Simulation summary

According to SevenNet-l3i5 (machine-learned potential), Ba3In4O9 (R32) has a conventional cell volume (hexagonal axes) of 773.4 Å³ and a number of formula units Z of 3.